Simulation summary

Compound	Space group	System	Functional	Remark	Result
2H-WS2	P63/mmc	Si on S's site	r²SCAN+rVV10 with HSE06 band edges	-	number of unpaired spins in charge state 0 2; number of unpaired spins in charge state -1 1; number of unpaired spins in charge state -2 0.00
PbIBr (lead bromoiodide)	No. 62	Tm dopant on a Pb site	HSE06	4f levels left out	transition level ε(+/-) measured from the VBM 2.86 eV; transition level ε(+/-) measured down from the CBM 0.39 eV
defect chalcopyrite ZnAl2Te4(100) deposited on tetragonal CuInSe2(110)	-	-	r²SCAN+rVV10	-	work of separation 0.158 J m-2; closest atomic contact across the interface 3.07 angstrom; interface dipole (ID) -0.504 eV
Cu3TaSe3S	No. 160	-	r²SCAN	-	B/G ratio 1.56; longitudinal elastic wave velocity (vl) 3.49 km/s; transverse speed of sound 2.05 km/s; average speed of sound 2.28 km/s; characteristic Debye temperature Θ 241 K; glass limit of κ_lat 0.53 W m⁻¹ K⁻¹